First-principles data

Mg6Zn7 in R-3m was studied in DFT (r2SCAN), where its bulk elastic modulus equals 63 GPa.
SrYCuS3 in Cmcm was studied in PET-OMAD-S (machine-learned potential), where its lowest q = 0 optical phonon frequency ν_opt (minus sign if imaginary) equals 67.57 1/cm.
Within DFT (r2SCAN), BaSrMgZn in F-43m is found to have an enthalpy of formation of -0.06 eV/atom.
BaWN3 in P1 was studied in r²SCAN shifted to the HSE06 gap, where its theoretical onset–gap separation (E_onset − E_gap) equals 0.46 eV, its energy at which direct absorption first reaches 10 per micrometre equals 2.76 eV, its optical absorption coefficient for vertical transitions at a wavelength of 589 nm equals 0.00 per μm and its ideal solar cell efficiency η (thickness L = 0.5 μm, direct absorption) equals 8.7 %.